| compound | symmetry | case | method | result |
|---|---|---|---|---|
| (112)-oriented C<sub>4</sub>H<sub>14</sub>Br<sub>4</sub>N<sub>2</sub>Pb surface | P-1 | terminated by 2 Br, with H<sub>7</sub>Br beneath | r2SCAN+rVV10 | vertical relaxation of surface bromine (negative towards the centre of the slab) -0.11 Å |
| Ti3Co2Cu3 | P-62m | - | DFT-PBEsol | min. optical phonon freq. at Γ (imag. as negative) 113.9 cm^-1 |
| (100)-oriented Eu<sub>3</sub>Ag<sub>2</sub> surface | P4/mbm | terminated by half a plane of Eu, with Ag beneath | DFT-r2SCAN | magnetic moment within the atomic spheres of the uppermost Eu atoms 7.04 μB |
| Ba<sub>2</sub>ZrTiS<sub>6</sub> | R-3m | - | DFT-r2SCAN | E above hull 41 meV atom⁻¹; energy of cohesion 5.22 eV/atom; ρ 4.13 g/cm³ |